{"compound": "ZrV2O5 (zirconium vanadium oxide)", "space_group": "#14", "method": "hybrid DFT (HSE06)", "maximum local magnetic moment [μB]": 1.48, "spontaneous magnetization [T]": 0.00, "FM stabilisation energy against the most favourable competing order [meV per magnetic atom]": -18}
{"compound": "ZnFeSnO4 (zinc iron tin oxide)", "space_group": "#91", "method": "r²SCAN+U shifted to the HSE06 gap", "refractive index in the long-wavelength limit": 2.00, "electronic dielectric constant": 4.01, "refractive index at a wavelength of 589 nm": 2.07, "long-wavelength birefringence": 0.006, "refractive-index anisotropy at 589 nm": 0.008, "direct optical absorption onset E_onset at 1 μm⁻¹ [eV]": 2.93}